Formula	Space group	System	Theory	Os isomer shift relative to a ¹⁸⁹Ir source [mm/s]
LaNiOs	Imma, orthorhombic	189Os Mössbauer spectrum	DFT-r2SCAN	-1.61
HfTi4Os	C2/m, monoclinic	189Os Mössbauer spectrum	DFT-r2SCAN	-1.72
HoOs2Si2	I4/mmm, tetragonal	189Os Mössbauer spectrum	DFT-r2SCAN	0.18
RbOsHBr6	P1, triclinic	189Os Mössbauer spectrum	r²SCAN+rVV10	1.03
KBaOsO4	I4mm, tetragonal	189Os Mössbauer spectrum	DFT-r2SCAN	0.27